Crystal & Space group & Method & Result \\
\hline
Sr$_{4}$ON$_{2}$ & Fd$\bar{3}$m & r²SCAN & cell volume V 1254 Å³; number of formula units Z 8 \\
AlFeSr$_{2}$O$_{6}$ & Fm$\bar{3}$m & r2SCANh & cell volume V (40 atoms) 425.2 Å³ \\
AlBa$_{3}$As$_{3}$ & Cmce & r²SCAN & cell volume V 1844 Å³; number of atoms in the cell 56; volume per atom 32.92 Å³ \\
α-NaS & - & GGA-PBEsol & cell volume V (12 atoms) 263.0 Å³ \\
Cr$_{2}$CoSe$_{4}$ & C2/m & r2SCAN+rVV10 & cell volume V 261.0 Å³; number of formula units Z 2 \\
spinel CdAl2S4 & Fd-3m & r2SCAN+rVV10 & cell volume V 1083 Å³; number of formula units Z 8 \\
InGeS$_{3}$ & P$\bar{3}$1m & BEEF-vdW & cell volume V 248.2 Å³; number of atoms in the cell 10 \\
TiGeSi & F222 & SevenNet-l3i5 (machine-learned potential) & cell volume V (Z = 8) 360.8 Å³ \\
Y$_{2}$VO$_{8}$P & I$\bar{4}$m2 & r2SCAN+U & cell volume V (24 atoms) 304.3 Å³ \\
HgTe$_{3}$ & C2 & r²SCAN & cell volume V (Z = 2) 273.3 Å³; volume per atom 34.16 Å³ \\
AlCu$_{42}$Ni$_{8}$Pa$_{14}$ & P$\bar{6}$ & r²SCAN & cell volume V (Z = 1) 964.6 Å³ \\
Pt$_{2}$ThLu & C2/m & r²SCAN & cell volume V 363.4 Å³; number of formula units Z 4 \\